BaSe2O5 (P21/c, monoclinic); DFT-r2SCAN; ΔE_hull: 0.0 meV per atom; E_coh per atom: 4.25 eV per atom; mass density: 4.74 g/cm^3